Simulation summary

Task: estimate the LDA result for neutral interstitial Cd (Cd_{i}) in Cd3Zn2S2Te3 (#44) (calculated in a cell of 30 atoms).
Answer: computed electronic gap between occupied and empty levels 0.000 eV

Task: estimate the DD-r2SCANH with spin-orbit coupling result for CdI2-type tin(IV) selenide.
Answer: Eg^dir − Eg (DD-r2SCANH) 0.62 eV

Q: What does r2SCAN+rVV10 give for TiSnTe6 (#12)?
A: The bulk modulus is 24 GPa.

Q: What does r2SCAN give for Tb3FeGaS7 (#173)?
A: The bulk modulus is 67 GPa.

Q: What does HSE06 give for LaFeO3 (lanthanum orthoferrite) (#74)?
A: The total magnetic moment per atom is 1.00 Bohr magnetons per atom.
As measured, LaFeO3 (orthorhombic perovskite, Pnma) has a saturation moment per atom of 0.0088 μB (single crystal, in a saturating field, weak ferromagnetic moment of canted antiferromagnet).

Task: estimate the r2SCAN result for BaMgInGe2 (I-4m2).
Answer: interband part of Im ε(ω) at a photon energy of 3 eV 16 and interband part of Im ε(ω) at a photon energy of 5 eV 6.5

Task: estimate the WC result for Ca3PtAl3Sn2 (#189) (remark: doubtful: the average over energy may be far from the value at the Fermi level itself, and can even change the other way).
Answer: average DOS within approximately ±0.2 eV of the Fermi level 0.367 states/eV per atom

Q: What does r2SCAN give for KBaYB6O12 (R3)?
A: The splitting of the top two valence bands is 0.16 eV.

Task: estimate the r2SCAN result for AgPtCu (#129) (remark: without LO-TO splitting).
Answer: highest phonon wavenumber at q = 0 (without LO–TO splitting) 235 cm⁻¹

Task: estimate the r2SCAN+D3(BJ) result for Pt3Se4Te2 (#156) (-0.8% strain applied along the [11-20] axis) (remark: without LO-TO splitting).
Answer: highest phonon wavenumber at q = 0 (without LO–TO splitting) 219 cm⁻¹

Task: estimate the r2SCAN result for BaPd2InSi (#129).
Answer: volume per atom 21.9 Å³/atom

Q: What does r2SCAN+rVV10 give for cubic CdTe (110) covered by trigonal BeF2 (10-11)?
A: The shortest nearest-neighbor distance across the interface is 2.25 Å.

Q: What does r2SCAN give for LaAgAu4Ga2 (#166)?
A: The real relative permittivity (n² − k²) at 633 nm is -10 and the imaginary part of the dielectric function at 633 nm is 17.

Task: estimate the PBEsol result for BaNiS3 (#194).
Answer: wavenumber of the lowest-lying optical phonon at the Brillouin zone centre (negative if imaginary) 30.96 cm⁻¹

Q: What does r2SCAN with HSE06 band edges give for V on Cu's site in Tb3Cu3Sb4 (I-43d) (remark: further charges may be stable; 4f levels left out)?
A: The acceptor level (−1/0) above Ev is 0.20 eV and the acceptor level (−1/0) below Ec is 0.38 eV.

Q: What does r2SCAN give for the (100) surface of Sr5Co2N4 (P4/ncc) (ending in half a plane of Sr over SrN)?
A: The filled surface-state level above Ev is 0.12 eV and the average surface stress (fxx + fyy)/2 (positive in tension) is 0.3 N/m.

Task: estimate the r2SCAN result for Ta3Te (#129).
Answer: shear modulus 27 GPa and Young's modulus 72 GPa

Q: What does r2SCAN+rVV10 with HSE06 band edges give for anosovite-type Ta3N5 (001) deposited on rhombohedral KBrO3 (11-20)?
A: The band offset VBM(Ta3N5) − VBM(KBrO3) is 1.83 eV and the band offset CBM(Ta3N5) − CBM(KBrO3) is -0.72 eV.

Task: estimate the PBEsol+DMFT result for Fe2Co2Ni5 (#12).
Answer: largest long-lived d-shell local moment in the paramagnetic state 2.174 μ_B and max. instantaneous d moment 2.552 μ_B

Q: What does r2SCAN give for AgS2O6F2 (P21/c) (remark: without LO-TO splitting)?
A: The highest phonon wavenumber at q = 0 (without LO–TO splitting) is 1339 cm⁻¹.

Q: What does r2SCAN + SOC give for holes in Al3O3N (Pnma)?
A: The Seebeck coefficient α for a doping density of 1e+18/cm³ at 900 K is 772 uV/K, the Seebeck coefficient α for a doping density of 1e+19/cm³ at 900 K is 574 uV/K, the Seebeck coefficient α for a doping density of 1e+20/cm³ at 900 K is 376 uV/K and the Seebeck coefficient α for a doping density of 1e+21/cm³ at 900 K is 187 uV/K.

Q: What does PET-OMat-S (machine-learned potential) give for Fe3Ni3Ga2 (#69) (remark: doubtful: it relaxed to a cell whose proportions differ from the given one's by over 8%)?
A: The volume per atom is 11.9 Å³/atom.

Q: What does Boltzmann equation in PET-MAD, on a structure that the potential relaxed and DFT didn't give for TiGeO4 (#65) (temperature: 300)?
A: The average phonon thermal conductivity at 300 K from Boltzmann transport with an ML potential is 18.89 W/(m K), the κL along the highest-κL direction (BTE, MLIP, 300 K) is 25.36 W/(m K), the smallest principal value of the MLIP-based BTE lattice thermal conductivity tensor at 300 K is 14.53 W/(m K), the lattice thermal conductivity anisotropy ratio κ_max/κ_min at 300 K (BTE, machine-learned potential) is 1.75, the orientation-averaged phonon thermal conductivity at 300 K excluding phonon-isotope scattering (BTE with MLIP force constants) is 19.19 W/(m K) and the mode-averaged relative phonon linewidth ⟨Γ/ω⟩ (MLFF + BTE, 300 K) is 2.45 %.

Q: What does r2SCAN give for a (001)-oriented AgV2(P2O7)2 surface (#2) (top layer half a plane of AgV, then O)?
A: The average surface stress (fxx + fyy)/2 (positive in tension) is -0.1 N/m.

Task: estimate the PBEsol result for Hf2MoCd (#123).
Answer: bulk modulus 127 GPa

Q: What does PET-OMat-S+D3(BJ) (machine-learned potential) give for In5AlAs3Bi3 (P3m1) (-3% uniaxial strain along [11-20], other dimensions held)?
A: The wavenumber of the lowest-lying optical phonon at the Brillouin zone centre (negative if imaginary) is 17.96 cm⁻¹.

Q: What does r2SCAN give for La6CO2N2 (#12)?
A: The principal EFG component Vzz at the N site is 0.33 ×10²¹ V/m², the quadrupole asymmetry parameter for nitrogen is 0.33, the abs(CQ) for N is 0.164 MHz and the highest nuclear quadrupole resonance frequency of nitrogen is 0.137 MHz.

Q: What does r2SCAN give for PrAuGe (#186)?
A: The mean atoms-in-molecules (AIM) charge on Pr is 1.67 e, the mean atoms-in-molecules (AIM) charge on Au is -1.12 e and the mean atoms-in-molecules (AIM) charge on Ge is -0.56 e.

Task: estimate the r2SCAN+U result for Ni2HfSnO6 (R3).
Answer: root-mean-square displacement of oxygen along the c axis at 298 K 0.074 Å and square root of the mean-square displacement (MSD) of O along an axis normal to c at 298 K 0.069 Å

Task: estimate the HSE06 + SOC result for Sc4C3 (#220).
Answer: 600 K thermoelectric power (TEP) without doping 424 uV/K and 900 K thermoelectric power (TEP) without doping 401 uV/K

Q: What does r2SCAN give for Sc5CuAl4 (#123)?
A: The ħω_p (intraband, unscreened) is 3.30 eV, the lowest bare plasma energy over all polarisations is 2.86 eV, the ħω of the lowest plasmon is 14.19 eV, the localized surface plasmon resonance quality factor −ε1/ε2 at 633 nm is 0.03, the opaque-surface solar absorptance α_sol is 44 % and the visible light transmittance of a 10 nm film is 23 %.

Task: estimate the r2SCAN result for spinel zinc aluminum sulfide.
Answer: specific isochoric heat capacity cv at T = 298 K 0.610 J g⁻¹ K⁻¹